As measured, Sc2Se3 (Fddd) has a band gap of 2.13 eV. According to HSE06 hybrid DFT, Sc2Se3 (P21/m) has a calculated smallest direct gap of 1.78 eV, a calculated E_gap with SO coupling of 1.64 eV and a calculated spin-orbit-corrected direct band-gap energy of 1.65 eV.
At the GGA-PBEsol level, Ca4As2HBr (R-3m) shows a lowest ω_opt(Γ) (< 0 if imaginary) of 57.29 cm⁻¹.
According to r2SCAN meta-GGA, La2Cu3Zn6 (P-62m, #189) has a ρλ product along the least favorable axis of 21.1 ×10⁻¹⁶ Ω m².
At the HSE06 hybrid DFT level, a disordered solid solution of HfxTi1−xO2 (x = 0.75) (P2_1/c, #14) shows a calculated E_gap with SO coupling of 4.41 eV.
At the r²SCAN+rVV10 level, WMoTe2Se2 (P-3m1, #164) shows a G of 33.8 GPa, a Young's modulus of 81.5 GPa, a negative ratio of transverse to axial strain of 0.20, a density ρ of 8.33 g/cc, a hydrostatic bulk modulus of 36.7 GPa and an A_U of 3.0.
At the r2SCAN meta-GGA level, potassium thorium phosphate (C2/c, #15) shows a P 3p orbital occupancy per atom of 1.0, an occupied P 3p band center relative to the valence band maximum of -4.89 eV, an O 2p orbital occupancy per atom of 4.9 and an occupied O 2p band center relative to the valence band maximum of -2.56 eV.
At the r²SCAN and HSE06 level, Y3AlVS7 (P63) (remark: signs depend on the cell's orientation) shows a piezoelectric constant d14 of 0.6 pC/N, a piezoelectric constant d15 of 2.4 pC/N, a piezoelectric constant d31 of 1.5 pC/N and a piezoelectric constant d33 of -8.1 pC/N.
At the r²SCAN shifted to the HSE06 gap level, Li3Sc3TiS8 (R-3m, #166) shows a zero-frequency electronic refractive index of 2.63, an optical permittivity ε_opt of 6.90, an optical constant n at 589 nm of 3.08, a birefringence in the long-wavelength limit of 0.268, an optical anisotropy Δn (589 nm) of 0.528 and a threshold energy for direct absorption of 1 per micrometer of 1.94 eV.